Calculated properties

HSE06 predicts that P on O's site in amorphous LaAlO3 (remark: this method missed its lab check; a learned potential made the glass) has a trap level σ over sites (vertical transition 0 → +1, energies from E_v) of 0.27 eV, a trap level σ over sites (vertical transition 0 → -1, energies from E_v) of 0.28 eV and a trap level σ over sites (vertical transition -1 → 0, energies from E_v) of 0.24 eV.
HSE06 gives Au at an interstitial site in non-crystalline TiO₂ (remark: this method missed its lab check; a learned potential made the glass; only 2 of 6 sites gave a value) a trap level σ over sites (vertical transition -1 → 0, energies from E_v) of 0.13 eV.
HSE06 predicts that C at the O position in non-crystalline Hf₂Si₂N₂O₅ (remark: this method missed its lab check in oxides; a learned potential made the glass) has a trap level σ over sites (vertical transition -2 → -1, energies from E_v) of 0.25 eV.
HSE06 gives Ir at the Al position in non-crystalline Al₂O₃ (remark: this method missed its lab check; a learned potential made the glass; often inside a band) a trap level σ over sites (vertical transition +1 → +2, energies from E_v) of 0.24 eV, a trap level σ over sites (vertical transition 0 → -1, energies from E_v) of 0.55 eV and a trap level σ over sites (vertical transition -1 → -2, energies from E_v) of 0.24 eV.